At the DFT-PBEsol level, AlGa4Cu3V12N4 (space group R3, No. 146) shows a net magnetic moment μ of 0.00 μB/atom.
At the r2SCAN+U level, Y5W2O12 (space group C2/m) shows a net magnetic moment μ of 0.05 μB/atom.
At the DFT-r2SCAN level, ZnNi16Ca2 (space group R3m, No. 160) shows a net magnetic moment μ of 0.46 μB/atom.
According to TASK, TiVCoAl (space group F-43m) (remark: doubtful) has a net magnetic moment μ of 0.75 μB/atom.
At the DFT-r2SCAN level, Ir3Ni3Zr2 (space group Pmmm, No. 47) shows a net magnetic moment μ of 0.21 μB/atom.
According to DFT-r2SCAN, Zr2P3S (space group P4mm, No. 99) has a net magnetic moment μ of 0.00 μB/atom.
At the DFT-r2SCAN level, TaCrAgS4 (space group Imma, No. 74) shows a net magnetic moment μ of 0.50 μB/atom.
At the DFT-r2SCAN level, Mn4YLaGe4 (space group P4/mmm, No. 123) shows a net magnetic moment μ of 0.00 μB/atom.
According to DFT-r2SCAN, Ga2V3Ti3 (space group Pmm2, No. 25) has a net magnetic moment μ of 0.00 μB/atom.
At the DFT-r2SCAN level, Sr3GeS (space group Pnma) shows a net magnetic moment μ of 0.00 μB/atom.
According to DFT-r2SCAN, Co5FeZr2B2 (space group P4/mbm, No. 127) has a net magnetic moment μ of 0.71 μB/atom.
According to r2SCAN+rVV10, CuO (space group Pca21) (on the lattice of SnO) has a net magnetic moment μ of 0.44 μB/atom.